First-principles data

Calculations on BaScGeF (space group P4/nmm) (in the BaAlGeF lattice) with PBEsol yield a theoretical energy gap of 0.00 eV.
Calculations on antimony pentafluoride (space group C2/c) with r2SCAN+rVV10 yield a theoretical energy gap of 4.79 eV.
Calculations on Zn2SnGeN4 (space group I-4) (+1% uniaxial strain along [001], other dimensions held) with PBEsol0+SOC yield a theoretical energy gap of 2.56 eV.
Calculations on Ti$_4$CN$_3$ (space group I4/mmm) with PBEsol yield a theoretical energy gap of 0.00 eV.
Calculations on CoNi$_2$In$_3$ (space group P-3m1) with r2SCAN+rVV10 yield a theoretical energy gap of 0.00 eV.
With HSE06, we obtain for BaAl$_2$Ti$_2$O$_8$ (space group P-3) a theoretical energy gap of 6.57 eV.
Calculations on SrFeBi$_2$O$_6$ (space group R3) (+3% strain applied along the [0001] axis) with PBEsol yield a theoretical energy gap of 0.00 eV.
Calculations on LaAcRh$_4$ (space group F-43m) with r2SCAN yield a theoretical energy gap of 0.00 eV.